{"compound": "full-Heusler Pd2MnSn", "method": "RPBE", "total magnetic moment [μB/formula unit]": 4.26}
{"compound": "BaCrNiO4 (barium chromium nickel oxide)", "space_group": "Pmmn", "method": "r²SCAN", "remark": "another spin order may be lower", "total magnetic moment [μB/formula unit]": 4.00}
{"compound": "K2BiS2 (potassium bismuth sulfide)", "space_group": "P-1", "method": "r2SCAN+rVV10", "total magnetic moment [μB/formula unit]": 0.00}
{"compound": "SrMn4O8 (strontium manganese oxide)", "space_group": "R-3m", "method": "PBEsol", "total magnetic moment [μB/formula unit]": 10.00}
{"compound": "Gd3LuTi4O14 (gadolinium lutetium titanium oxide)", "space_group": "R-3m", "method": "r²SCAN", "remark": "the magnetic order is undecided", "total magnetic moment [μB/formula unit]": 7.00}
{"compound": "Ba2SnRuO6 (barium tin ruthenium oxide)", "space_group": "P4/mmm", "method": "r²SCAN", "remark": "another spin order may be lower", "total magnetic moment [μB/formula unit]": 2.04}
{"compound": "Sc-Mn-Ni compound ScMnNi4", "space_group": "Cmmm", "method": "r²SCAN", "total magnetic moment [μB/formula unit]": 4.78}
{"compound": "Fe-Ni-Cu compound Fe2NiCu", "space_group": "Cm", "method": "PBEsol", "remark": "another spin order may be lower", "total magnetic moment [μB/formula unit]": 5.71}
{"compound": "Fe-Co-Pt-Ni compound FeCoPtNi", "space_group": "Pm", "method": "PBEsol", "remark": "another spin order may be lower", "total magnetic moment [μB/formula unit]": 5.25}
{"compound": "ReSeTe", "space_group": "P-6m2", "method": "r2SCAN+rVV10", "remark": "another spin order may be lower", "total magnetic moment [μB/formula unit]": 0.69}
{"compound": "Mg-Ag-Sn compound MgAg6Sn", "space_group": "Fm-3m", "method": "r²SCAN", "total magnetic moment [μB/formula unit]": 0.00}
{"compound": "Li6Nd3C", "space_group": "I4/mmm", "method": "r2SCAN+rVV10", "remark": "4f moments left out", "total magnetic moment [μB/formula unit]": 0.00}
{"compound": "SrTe3O8", "space_group": "P42/m", "method": "r²SCAN", "total magnetic moment [μB/formula unit]": 0.00}
{"compound": "α-PbO2-type stannic oxide", "method": "r2SCAN+rVV10", "total magnetic moment [μB/formula unit]": 0.00}
{"compound": "Cs3CuGe4 (cesium copper germanide)", "space_group": "Pmmn", "method": "r²SCAN", "total magnetic moment [μB/formula unit]": 0.00}
{"compound": "Zn2Si2O3(BO3)2", "space_group": "P21", "method": "r2SCAN+rVV10", "total magnetic moment [μB/formula unit]": 0.00}
{"compound": "Fe5B2 (iron boride)", "space_group": "C2/c", "method": "vdW-DF-cx", "total magnetic moment [μB/formula unit]": 9.46}
{"compound": "Na3ScBr6 (sodium scandium bromide)", "space_group": "P-31c", "method": "r²SCAN", "total magnetic moment [μB/formula unit]": 0.00}
{"compound": "TiTaO4 (titanium tantalum oxide)", "space_group": "Cmmm", "method": "PBE", "total magnetic moment [μB/formula unit]": 0.73}
{"compound": "PdClF", "space_group": "Pmn21", "method": "r²SCAN", "total magnetic moment [μB/formula unit]": 0.00}
{"compound": "chromium dinitride (CrN2)", "space_group": "P63/mmc", "method": "PBE", "total magnetic moment [μB/formula unit]": 0.00}
{"compound": "ZnInTe (zinc indium telluride)", "space_group": "Amm2", "method": "r2SCAN+rVV10", "total magnetic moment [μB/formula unit]": 0.00}
{"compound": "BaBe2B2N4", "space_group": "Amm2", "method": "r²SCAN", "total magnetic moment [μB/formula unit]": 0.00}
{"compound": "cesium ditungstate (Cs2W2O7)", "space_group": "P-1", "method": "r2SCAN+U+rVV10", "total magnetic moment [μB/formula unit]": 0.00}